DFT results

DFT-PBEsol predicts that Co3NiSi4 (cobalt nickel silicide) (R3) has a cell volume (hexagonal axes) of 255.9 Å³, a number of formula units Z of 3 and a volume per atom of 10.66 Å³.
DFT-r2SCAN predicts that LaYMo2N6 (lanthanum yttrium molybdenum nitride) (P42/mnm) has a cell volume (Z = 2) of 244.2 Å³.
DFT-r2SCAN predicts that the Zn-In-Ga compound Zn3In3Ga8 (Immm) has a cell volume of 535.1 Å³, a number of atoms in the cell of 28 and a volume per atom of 19.11 Å³.
r²SCAN+rVV10 gives the Rb-Pb-Bi compound Rb2PbBi2 (C2/m) a cell volume of 809.6 Å³, a number of formula units Z of 4 and a volume per atom of 40.48 Å³.
MACE-MPA-0 (machine-learned potential) predicts that Nb2Rh2GaBi (I-42d) has a cell volume of 471.6 Å³ and a number of atoms in the cell of 24.
rigid-ion Morse (force field) predicts that NiO (R-3m) has a cell volume (hexagonal axes, Z = 3) of 55.16 Å³.
r²SCAN+U gives Fe6Ti4O15 (P-1) a cell volume (Z = 2) of 526.5 Å³.
DFT-HSE06 gives the Zr-Cd compound Zr2Cd3 (P4/nmm) a cell volume (10 atoms) of 216.3 Å³ and a volume per atom of 21.63 Å³.
r²SCAN+U gives Al3CrO6 (aluminum chromium oxide) (R32) a cell volume (hexagonal axes, 120 atoms) of 1056 Å³.
r²SCAN+D3(BJ) predicts that Ag3Ca3P2Sb (P-62m) has a cell volume (18 atoms) of 380.1 Å³ and a volume per atom of 21.11 Å³.
PET-MAD-S 1.6 (machine-learned potential) predicts that the Nb-Ir compound NbIr3 (Pm-3m) has a cell volume (4 atoms) of 59.34 Å³.
PET-OMat-S (machine-learned potential) predicts that Ge5Si (Imm2) has a cell volume of 278.7 Å³, a number of formula units Z of 2 and a volume per atom of 23.22 Å³.
DFT-HSE06 gives CF2N2Sr2 (P-3m1) a cell volume (Z = 1) of 118.4 Å³.
DFT-PBEsol predicts that molybdenum mononitride (P63mc) has a cell volume of 46.21 Å³, a number of formula units Z of 2 and a volume per atom of 11.55 Å³.
DFT-HSE06 gives the Ba-Ag-Pd-Zn compound BaAgPdZn2 (F222) a cell volume of 456.5 Å³ and a number of formula units Z of 4.
PET-OMAD-S (machine-learned potential) predicts that the In-Sn compound In3Sn (C2/m) (remark: doubtful) has a cell volume (Z = 2) of 206.6 Å³.
DFT-r2SCAN predicts that Dy2Ti2O7 (Fd-3m) has a cell volume of 1027 Å³ and a number of atoms in the cell of 88.
r²SCAN+rVV10 predicts that La2SbN (P4/nmm) has a cell volume of 214.6 Å³ and a number of formula units Z of 2.
HSE06+D3(BJ) predicts that Mo3S7SeV (P3m1) has a cell volume (Z = 1) of 201.7 Å³.
DFT-HSE06 gives Ge16O48PdTi7 (P2) a cell volume (Z = 1) of 923.0 Å³.
revPBE+U gives Zn2STe (P3m1) a cell volume of 98.91 Å³ and a number of formula units Z of 1.
r²SCAN+rVV10 predicts that the Ba-Mg-Cd compound BaMg4Cd4 (I4/mmm) has a cell volume of 452.2 Å³ and a number of formula units Z of 2.
PET-MAD-S 1.6 (machine-learned potential) predicts that trigonal tellurium (remark: doubtful: it relaxed to a cell whose proportions differ from the given one's by over 8%) has a cell volume (3 atoms) of 109.5 Å³ and a volume per atom of 36.50 Å³.
DFT-r2SCAN gives HfZrSe4 (hafnium zirconium selenide) (I-4m2) a cell volume of 321.4 Å³ and a number of formula units Z of 2.
rev-vdW-DF2 predicts that the Y-Rh-Au-In compound YRhAuIn (Pmmm) has a cell volume of 78.42 Å³ and a number of atoms in the cell of 4.
DFT-r2SCAN gives the Na-Ba-Tl compound NaBaTl7 (P-6m2) a cell volume of 276.8 Å³ and a number of formula units Z of 1.
DFT-r2SCAN predicts that F2O12Y8 (C2/m) has a cell volume of 580.8 Å³, a number of formula units Z of 2 and a volume per atom of 13.20 Å³.
r²SCAN+rVV10 predicts that K2Na2OI2 (I4/mmm) has a cell volume (Z = 2) of 420.4 Å³.
MACE-MPA-0 (machine-learned potential) predicts that the Ba-Sr-Cu-Ga compound BaSr2Cu6Ga3 (C2/m) has a cell volume of 532.9 Å³ and a number of atoms in the cell of 24.
WC predicts that the Mn-Cu-Zn compound Mn3CuZn4 (Cmmm) has a cell volume (16 atoms) of 201.9 Å³.
DFT (LDA) gives the Mg-Au-In compound MgAuIn (F-43m) a cell volume (12 atoms) of 257.5 Å³.
PET-MAD-S 1.6 (machine-learned potential) predicts that the Y-Pt-Cu-Al compound Y2PtCuAl4 (Amm2) has a cell volume of 297.1 Å³ and a number of atoms in the cell of 16.